Computed values

LaZnAl6 (P4/mmm)
functional: r²SCAN
distance to the convex hull: 76 meV per atom
crystal binding energy relative to isolated atoms: 3.59 eV per atom
DOS(E$_{F}$): 0.26 per eV per atom
band-structure Sommerfeld coefficient γ$_{band}$: 4.96 mJ/(mol K²)
crystal density: 3.79 g cm⁻³

CaAu$_{3}$AlSn (C2/c, #15)
functional: r²SCAN
distance to the convex hull: 112 meV per atom
crystal binding energy relative to isolated atoms: 3.68 eV per atom
DOS(E$_{F}$): 0.29 per eV per atom
band-structure Sommerfeld coefficient γ$_{band}$: 4.14 mJ/(mol K²)
crystal density: 9.89 g cm⁻³
ΔE$_{f}$ with SOC: -0.485 eV per atom